Calculated properties

ordered In0.2Ga0.8N (R3m, No. 160) / DFT-LDA / cell volume V (hexagonal axes) 355.8 Å³ / number of atoms in the cell 30
Ir7Ni (I4/mmm, No. 139) / GGA-PBEsol / cell volume V (Z = 2) 218.9 Å³
Rh3Ir (Pmmm, No. 47) / r²SCAN+SOC / unit cell volume (Z = 1) 55.38 Å³ / volume per atom 13.85 Å³
Ni5Y (P6/mmm, No. 191) / DFT-LDA (remark: doubtful) / volume of the conventional unit cell 75.51 Å³ / number of formula units Z 1
Sc2GeO2 (I4/mmm, No. 139) / BEEF-vdW / unit cell volume (10 atoms) 164.2 Å³ / volume per atom 16.42 Å³
TiAgSi2 (P4/nmm) / HSE / cell volume V 121.4 Å³ / number of atoms in the cell 8 / volume per atom 15.18 Å³
CaKP (P4/nmm, No. 129) / r²SCAN / cell volume V (Z = 2) 188.3 Å³
SnAuNi2 (Amm2, No. 38) / GGA-PBEsol / conventional cell volume 232.1 Å³ / number of formula units Z 4
FeMn3Ge2 (Ibam, No. 72) / r²SCAN+rVV10 / volume of the unit cell (Z = 4) 345.1 Å³ / volume per atom 14.38 Å³
AlSiO3 (P-31m, No. 162) / r²SCAN+D4 / unit cell volume 106.6 Å³ / number of atoms in the cell 10 / volume per atom 10.66 Å³
Li2SiS3 (Cc) / r²SCAN / conventional cell volume 464.8 Å³ / number of atoms in the cell 24
ordered Mg0.6Zn0.4Se (R-3m, No. 166) / HSE / volume of the unit cell (hexagonal axes, 30 atoms) 595.2 Å³ / volume per atom 19.84 Å³
WSc2N4 (R-3, No. 148) / r²SCAN / volume of the conventional unit cell (hexagonal axes, 126 atoms) 1843 Å³
Zr3Si3N8 (Pm, No. 6) / PET-OMat-S (machine-learned potential) / volume of the conventional unit cell (Z = 1) 190.4 Å³
Fe2PbF6 (P-31m, No. 162) / r²SCAN / unit-cell volume (Z = 1) 133.6 Å³
LuKCs2Cl6 (Fm-3m, No. 225) / MACE-MPA-0 (machine-learned potential) / unit cell volume 1419 Å³ / number of formula units Z 4
Al3Pd2Th (P6/mmm, No. 191) / r²SCAN+rVV10 / unit cell volume 107.9 Å³ / number of atoms in the cell 6
Zn6NiBa2 (P-3m1, No. 164) / r²SCAN / cell volume 211.4 Å³ / number of atoms in the cell 9
CaZn3 (Cmcm) / r²SCAN / cell volume (32 atoms) 622.7 Å³
WZrCaN4 (P-1, No. 2) / r²SCAN / unit cell volume 205.5 Å³ / number of atoms in the cell 14 / volume per atom 14.68 Å³
Nb2Ru3 (I4/mmm) / r²SCAN / unit-cell volume 156.6 Å³ / number of formula units Z 2 / volume per atom 15.66 Å³
Co8Fe2WV (P-4m2, No. 115) / MACE-MPA-0 (machine-learned potential) / unit cell volume (24 atoms) 282.2 Å³ / volume per atom 11.76 Å³
Bi2Ba5Te2 (R-3m, No. 166) / r²SCAN+rVV10 / volume of the conventional unit cell (hexagonal axes, 27 atoms) 1233 Å³
CrVH3 (Cm, No. 8) / r²SCAN / cell volume V (Z = 4) 144.4 Å³ / volume per atom 7.220 Å³
CuTb2KSe4 (Cmcm, No. 63) / GGA-PBE / unit-cell volume (Z = 4) 840.0 Å³
RuNi2Mg4O8 (Pmmn, No. 59) / r²SCAN+U / unit-cell volume 299.7 Å³ / number of atoms in the cell 30
AgBi2TaS6 (P21) / r²SCAN+rVV10 / cell volume 937.6 Å³ / number of formula units Z 4
SnSbBr (P3m1, No. 156) / r²SCAN+rVV10 / unit cell volume (3 atoms) 110.8 Å³
GaPtLa (Pnma, No. 62) / r²SCAN / volume of the unit cell (Z = 4) 259.1 Å³ / volume per atom 21.59 Å³
VFeS2Cl2 (Cc, No. 9) / r²SCAN+D4 / volume of the unit cell (Z = 8) 961.4 Å³
Ga3In2BAs6 (Pm, No. 6) / PET-OMAD-S (machine-learned potential) / cell volume V (12 atoms) 273.0 Å³
GaTl2KCl6 (P-3m1, No. 164) / r²SCAN+rVV10 / unit cell volume (10 atoms) 314.4 Å³